Calculated properties

crystal  space group  functional  result
LiEu4Sb2  I-42d  PBE+U  unit cell volume 992.9 Å³; number of formula units Z 4; volume per atom 35.46 Å³
Lu2CoMoO6  P21/m  r²SCAN+U  unit cell volume (20 atoms) 230.2 Å³
NaCl-type lanthanum mononitride  -  PET-MAD-S 1.6 (machine-learned potential)  unit cell volume 143.4 Å³; number of formula units Z 4; volume per atom 17.92 Å³
ZnPd₂Sc  P4/mmm  r²SCAN  unit cell volume (4 atoms) 63.36 Å³